Simulation summary

crystal	symmetry	case	method	E$_{latt}$ (HSE06+MBD) [kJ mol⁻¹]
CS$_{2}$O$_{3}$F$_{2}$	P3$_{1}$21, trigonal	scheme: MBD, parts: molecules	HSE06+MBD (on r²SCAN+rVV10's structures)	65.0